When Ni₃Zr₂Si (No. 194) is calculated with r2SCAN meta-GGA, the volume of the conventional unit cell is 167.6 Å³ and the number of atoms in the cell is 12.